First-principles data

| Formula | Space group | Theory | Remark | Result |
|---|---|---|---|---|
| monoclinic SbP3O9 | Cc | r2SCAN | signs depend on the cell's orientation | piezoelectric strain coefficient d31 1.2 pC/N; piezoelectric strain coefficient d32 2.4 pC/N; piezoelectric strain coefficient d33 -7.0 pC/N; piezoelectric strain coefficient d35 5.1 pC/N |
| hexagonal BaCuAs (barium copper arsenide) | P-6m2 | r²SCAN+rVV10 and r²SCAN | signs depend on the cell's orientation | piezoelectric strain coefficient d22 -3.4 pC/N |
| monoclinic TiCrLaCaO6 | Pc | r²SCAN+U and HSE06 | signs depend on the cell's orientation | piezoelectric strain coefficient d31 -0.7 pC/N; piezoelectric strain coefficient d32 0.6 pC/N; piezoelectric strain coefficient d33 0.4 pC/N; piezoelectric strain coefficient d35 0.0 pC/N |
| Co-åkermanite (CoCa2Si2O7) | - | r²SCAN+U and HSE06 | signs depend on the cell's orientation | piezoelectric strain coefficient d14 7.0 pC/N; piezoelectric strain coefficient d36 -2.0 pC/N |
| orthorhombic In5S5Br | Pmn21 | r2SCAN | signs depend on the cell's orientation | piezoelectric strain coefficient d15 -1.7 pC/N; piezoelectric strain coefficient d24 1.8 pC/N; piezoelectric strain coefficient d31 1.7 pC/N; piezoelectric strain coefficient d32 -2.7 pC/N; piezoelectric strain coefficient d33 -6.6 pC/N |
| monoclinic Cu2ZnIn2S5 (copper zinc indium sulfide) | Cm | r2SCAN | signs depend on the cell's orientation | piezoelectric strain coefficient d31 1.7 pC/N; piezoelectric strain coefficient d32 -1.7 pC/N; piezoelectric strain coefficient d33 0.1 pC/N; piezoelectric strain coefficient d35 2.1 pC/N |
| rhombohedral Ga4HgP4Se | R3m | r2SCAN | signs depend on the cell's orientation | piezoelectric strain coefficient d15 10.5 pC/N; piezoelectric strain coefficient d22 -0.2 pC/N; piezoelectric strain coefficient d31 0.3 pC/N; piezoelectric strain coefficient d33 0.2 pC/N |
| monoclinic BaSnS2 (barium tin sulfide) | Pm | r²SCAN+rVV10 and r²SCAN | signs depend on the cell's orientation | piezoelectric strain coefficient d31 -7.5 pC/N; piezoelectric strain coefficient d32 4.7 pC/N; piezoelectric strain coefficient d33 -1.7 pC/N; piezoelectric strain coefficient d35 -19.7 pC/N |